Simulation summary

MnNi5 (space group No. 189) by DFT-PBEsol -> magnetic moment 5.79 μB per formula unit